Calculated properties

Task: estimate the r2SCAN meta-GGA result for RbTlF2 [Fd-3m].
Answer: total magnetic moment 0.00 μB per formula unit

Q: What does r2SCAN meta-GGA give for Sr3Zn3Al [Cmcm]?
A: The total magnetic moment is 0.00 μB per formula unit.

Q: What does r²SCAN+U give for orthorhombic Li2PbCuF8 [Cmmm]?
A: The total magnetic moment is 0.00 μB per formula unit.

Task: estimate the HSEsol result for tetragonal BaMn2Sn2 [I4/mmm].
Answer: total magnetic moment 0.00 μB per formula unit

Task: estimate the r²SCAN+rVV10 result for tetragonal ThTiO4 [I4_1/a].
Answer: total magnetic moment 0.00 μB per formula unit

Task: estimate the r2SCAN meta-GGA result for tetragonal ReAlSi [I4mm].
Answer: total magnetic moment 0.00 μB per formula unit

Task: estimate the r²SCAN+rVV10 result for reidite (ZrSiO4) [I4_1/a].
Answer: total magnetic moment 0.00 μB per formula unit

Q: What does r2SCAN meta-GGA give for rhombohedral Mg2CoZn2O5 [R-3m] (remark: another spin order may be lower)?
A: The total magnetic moment is 3.01 μB per formula unit.